Computed values

According to r2SCAN+rVV10, against HSE06's band edges, lithium substituting for magnesium in MgPdO3 [R-3] has a depth of the impurity acceptor level above the top of the valence band of 0.54 eV and a depth of the deepest CTL from the closest band edge of 0.54 eV.